Calculated properties

compound; symmetry; functional; result
InAlBi2; P3m1; rSCAN; "unit-cell volume (4 atoms) 142.5 Å³; volume per atom 35.62 Å³"
CoPdNi2Ge4; Pm; SevenNet-0 (machine-learned potential); "volume of the conventional unit cell (Z = 1) 114.0 Å³; volume per atom 14.25 Å³"
Cs2CeCl4F2; C2/m; r2SCAN+rVV10; cell volume (18 atoms) 519.5 Å³
Ti2V2W3; R-3m; SevenNet-0 (machine-learned potential); "cell volume (hexagonal axes) 324.0 Å³; number of atoms in the cell 21"
Hf2ZrSiS8; P-42m; GAM; unit cell volume (12 atoms) 236.8 Å³
Sn2NbTe6; P-1; r2SCAN+rVV10; "unit cell volume 1115 Å³; number of atoms in the cell 36; volume per atom 30.96 Å³"
K8NaAg7Bi8Cl40; C2; HSEsol; "volume of the conventional unit cell 3972 Å³; number of formula units Z 2"
MgCd4ZnSeS5; Pm; MACE-MPA-0 (machine-learned potential); conventional cell volume (Z = 1) 303.8 Å³
FrIrGe; P4/nmm; r2SCAN+rVV10; "unit-cell volume 167.8 Å³; number of atoms in the cell 6"
hcp Ru; P63/mmc; MS2; "cell volume V 26.72 Å³; number of atoms in the cell 2; volume per atom 13.36 Å³"
Pt2SbTe3; C2/m; r2SCAN; "cell volume 607.0 Å³; number of formula units Z 4"
Eu2BrClF2; P4mm; r2SCAN; unit cell volume (Z = 1) 123.2 Å³